Task: estimate the DFT-HSE06 result for a C(O) center in amorphous silicon-oxygen (33.3 at.% Si and 66.7 at.% O) (mean of the individual site values) (remark: this method failed its lab check; a learned potential made the glass; HSE06 spreads holes too much in silica).
Answer: Hubbard correlation energy U_eff of the center with charge +1 1.28 eV, Hubbard correlation energy U_eff of the center with charge 0 2.68 eV and Hubbard correlation energy U_eff of the center with charge -1 1.47 eV